Calculated properties

GGA-PBEsol run on Ba4N2HI in R-3m, rhombohedral, uniaxial [0001] strain of +1.5% finished: energy relative to the unstrained structure = 0.982 meV per atom, σ_uniaxial (tensile > 0) = 0.794 GPa
MACE-MPA-0 (machine-learned potential) run on CoNi3 in R-3m, rhombohedral, (0001)-plane biaxial strain: +2.4% finished: energy relative to the unstrained structure = 15.78 meV per atom, average in-plane stress (tensile positive) = 9.057 GPa
PET-MAD-S 1.6+D3(BJ) (machine-learned potential) run on TeS2 in C2, monoclinic, +2.25% shear, axes [001] and [010] (remark: doubtful: it relaxed to a cell whose proportions differ from the given one's by over 8%) finished: energy relative to the unstrained structure = 1.560 meV per atom, shearing stress = 0.757 GPa
PET-OMAD-S (machine-learned potential) run on CsAuSe3 in C2/c, monoclinic, +1.2% shear, axes [001] and [010] finished: energy relative to the unstrained structure = 0.064 meV per atom, shearing stress = 0.051 GPa
GGA-PBEsol run on CeSnO4 in P4/mmm, -4.5% biaxial strain in the (001) plane, other dimensions held finished: energy relative to the unstrained structure = 84.80 meV per atom, average in-plane stress (tensile positive) = -26.88 GPa
SevenNet-l3i5 (machine-learned potential) run on delafossite AgInO2, +2.4% shear, axes [11-20] and [0001] finished: energy relative to the unstrained structure = 0.312 meV per atom, shearing stress = 0.268 GPa
r²SCAN run on Ga2Se2Te in I41md, tetragonal, uniaxial [001] strain of -1% finished: energy relative to the unstrained structure = 0.377 meV per atom, σ_uniaxial (tensile > 0) = -0.414 GPa
GGA-PBEsol run on ScGaN2 in Cm, +1% uniaxial strain along [010] finished: energy relative to the unstrained structure = 0.710 meV per atom, σ_uniaxial (tensile > 0) = 1.833 GPa